Computed values

compound; space group; case; method; result
YScSn; P4/nmm; -; HSEsol; theoretical band gap Eg 0.00 eV
Br5 Fr3 Mn1; I4/mcm; -; r²SCAN+U+rVV10; mean atomic volume 40.2 Å³/atom
In1 N4 Sc2 Y1; Pmm2; (010)-plane biaxial strain: +2%; revTPSS; theoretical band gap Eg 0.63 eV
GaAlSTe2; Cc; -; r2SCAN; ΔEf -0.65 eV/atom